ordered AgIn$_{0.5}$Ga$_{0.5}$Se$_2$ (space group I$\bar{4}$) | HSE06 with spin-orbit coupling | signed inversion gap at the HSE06 level (positive if normal, negative if inverted) 1.20 eV | HSE06 band gap including spin–orbit coupling 1.20 eV | topological gap (HSE06) 0.00 eV